Calculated properties

crystal; symmetry; case; theory; remark; formation energy with the Fermi level at midgap [eV]
Ba3(PO4)2; R-3m; interstitial O, in the growth that favours it most; r2SCAN with HSE06 band edges; -; 2.58
3R-MoSeS; R3m; Se on S's site, in the growth that favours it most; r2SCAN+rVV10 with HSE06 band edges; -; 0.01
Ag2Ga2Te3Se; C2, #5; Ga vacancy defect (Vac_{Ga}), at the chemical potential limit most favorable to the defect; r2SCAN+rVV10 with HSE06 band edges; further charges may be stable; 1.53
antiperovskite Ca3SnO; Pm-3m, #221; Ni replacing Ca (Ni_{Ca}), at the chemical potential limit most favorable to the defect; r2SCAN with HSE06 band edges; further charges may be stable; 1.75
ThOSe; P4/nmm; interstitial H, in the growth that favours it most; r2SCAN with HSE06 band edges; -; 1.89
K2LiInAs2; Cmce, #64; K-on-Li antisite defect (K_{Li}), at the chemical potential limit most favorable to the defect; r2SCAN+rVV10 with HSE06 band edges; -; 0.85
Cu2CdSnTeSe3; Cm, #8; Al replacing Sn (Al_{Sn}), at the chemical potential limit most favorable to the defect; r2SCAN+rVV10 with HSE06 band edges; -; 0.43
Ruddlesden-Popper K3Zn2F7; -; O replacing F (O_{F}), Wyckoff site 8g, x = 0, y = 0.5, z = 0.09, growth conditions minimizing the defect's E_form; r2SCAN with HSE06 band edges; -; 1.56
InAl3P4; P-43m; Sn on In's site, in the growth that favours it most; r2SCAN with HSE06 band edges; further charges may be stable; -0.04
Si2ON2; Cmc21; interstitial O, in the growth that favours it most; r2SCAN with HSE06 band edges; further charges may be stable; 4.48
Ruddlesden–Popper Sr3Ti2O7; -; Li replacing Sr (Li_{Sr}), Wyck. 4e, frac. coords 0 0 0.18, defect's lowest-energy growth limit; r2SCAN with HSE06 band edges; further charges may be stable; 1.26
LaSbS2Br2; P21/c, #14; S-on-Br antisite defect (S_{Br}), Wyck. 4e, frac. coords 0.42 0.12 0.37, defect's lowest-energy growth limit; r2SCAN+rVV10 with HSE06 band edges; -; 0.53
Ca2AgBiS4; Fmm2; Li on Ca's site, in the growth that favours it most; r2SCAN with HSE06 band edges; further charges may be stable; -0.15
Ag2HfF6; P-62m, #189; Ag self-interstitial (Ag_{i}), at the chemical potential limit most favorable to the defect; r2SCAN with HSE06 band edges; -; 2.08
Sn2TeS3; C2/m; Sb on Sn's site, site 4g at 0 0.25 0, in the growth that favours it most; r2SCAN+rVV10 with HSE06 band edges; -; 0.49
HgRh2Se4; Fd-3m; Se vacancy, in the growth that favours it most; r2SCAN with HSE06 band edges; further charges may be stable; 0.85